CaMg₃Ta₂N₆ in C2/m by r2SCAN meta-GGA → volume 11 Å³/atom